According to r²SCAN, Rb6K3Rh2O9 (space group P-1) has a density of 3.93 g/cm³, an energy above competing phases of 93 meV/atom and a cohesive energy of 3.36 eV/atom.
According to r²SCAN, Sc5Ta3N6 (space group R-3m) has a density of 8.24 g/cm³, an energy above competing phases of 21 meV/atom, a cohesive energy of 6.94 eV/atom and a states at Fermi level of 0.19 per eV per atom.
At the r²SCAN level, Ni2ZnGa (space group Fm-3m) shows a density of 8.94 g/cm³, an energy above competing phases of 0 meV/atom, a cohesive energy of 3.74 eV/atom and a states at Fermi level of 0.50 per eV per atom.
At the r²SCAN+U level, Ca3Mn4Sc2O11 (space group C2/m) shows a density of 4.37 g/cm³.